| Crystal | Symmetry | Functional | Remark | Result |
|---|---|---|---|---|
| ScCoPdIn | No. 216 | r²SCAN | - | maximum local magnetic moment 1.66 μ_B; μ_0M_s 0.00 T; magnitude of the spin polarisation of the Fermi-level density of states 0.00 %; lowest energy among non-FM spin configurations, referenced to FM -40 meV per magnetic atom |
| NbCo2Pd | No. 166 | r²SCAN | - | maximum local magnetic moment 1.35 μ_B; μ_0M_s 0.00 T; magnitude of the spin polarisation of the Fermi-level density of states 0.00 %; lowest energy among non-FM spin configurations, referenced to FM -16 meV per magnetic atom |
| Cd2CoO4 | No. 227 | r²SCAN+U | - | maximum local magnetic moment 3.00 μ_B; μ_0M_s 0.00 T; lowest energy among non-FM spin configurations, referenced to FM -88 meV per magnetic atom |
| VCu3P2 | No. 12 | r²SCAN+rVV10 | the magnetic order is undecided | maximum local magnetic moment 0.49 μ_B; μ_0M_s 0.01 T; magnitude of the spin polarisation of the Fermi-level density of states 1 %; lowest energy among non-FM spin configurations, referenced to FM 0.0 meV per magnetic atom |
| MnNi2 | No. 139 | r²SCAN | - | maximum local magnetic moment 3.53 μ_B; μ_0M_s 0.00 T; magnitude of the spin polarisation of the Fermi-level density of states 0.00 %; lowest energy among non-FM spin configurations, referenced to FM -29 meV per magnetic atom |
| MnCoAl5 | No. 123 | r²SCAN | the magnetic order is undecided | maximum local magnetic moment 3.48 μ_B; μ_0M_s 0.39 T; magnitude of the spin polarisation of the Fermi-level density of states 6 %; lowest energy among non-FM spin configurations, referenced to FM 2 meV per magnetic atom |
| Ba6Ni3Sc2IrO18 | No. 166 | r²SCAN+U | - | maximum local magnetic moment 1.10 μ_B; μ_0M_s 0.00 T; lowest energy among non-FM spin configurations, referenced to FM -60 meV per magnetic atom |
| MoBr3 | R-3c | r²SCAN+U+rVV10 | - | maximum local magnetic moment 2.36 μ_B; μ_0M_s 0.33 T; lowest energy among non-FM spin configurations, referenced to FM 6 meV per magnetic atom |
| Mn2VTe5 | P-6m2 | r²SCAN+rVV10 | - | maximum local magnetic moment 4.05 μ_B; μ_0M_s 0.34 T; magnitude of the spin polarisation of the Fermi-level density of states 34 %; lowest energy among non-FM spin configurations, referenced to FM -13 meV per magnetic atom |
| Ta3Al3Bi4 | No. 220 | r²SCAN+rVV10 | - | maximum local magnetic moment 0.39 μ_B; μ_0M_s 0.08 T; magnitude of the spin polarisation of the Fermi-level density of states 4 %; lowest energy among non-FM spin configurations, referenced to FM 7 meV per magnetic atom |
| CrOF | No. 31 | HSE06+D3 | - | maximum local magnetic moment 2.34 μ_B; μ_0M_s 0.00 T; lowest energy among non-FM spin configurations, referenced to FM -12 meV per magnetic atom |
| Fe4NiRh | No. 156 | r²SCAN | - | maximum local magnetic moment 3.17 μ_B; μ_0M_s 2.18 T; magnitude of the spin polarisation of the Fermi-level density of states 70 %; lowest energy among non-FM spin configurations, referenced to FM 105 meV per magnetic atom |